Computed values

r2SCAN with HSE06 band edges run on sillimanite (Al₂SiO₅), Mg_Al, site 4a: 0 0 0 (remark: further charges may be stable) finished: E(0/−1) - E_VBM = 2.08 eV, E_CBM - E(0/−1) = 4.99 eV